DFT results

| formula | system | method | remark | ε_vert(0→-1) − E_VBM [eV] | 0 → -1 charge transition level below the conduction band bottom, atoms fixed in the relaxed structure of charge state 0 [eV] |
|---|---|---|---|---|---|
| amorphous SiO2 | Se on Si's site, mean over sites | HSE06 | this method missed its lab check; a learned potential made the glass; HSE06 spreads holes too much in silica; often inside a band | 7.80 | -0.31 |